With DFT-HSE06, we obtain for Ag2CuPS4 in Aem2 a configurational energy (I-4 ordering taken as zero) of 0.659 meV atom⁻¹.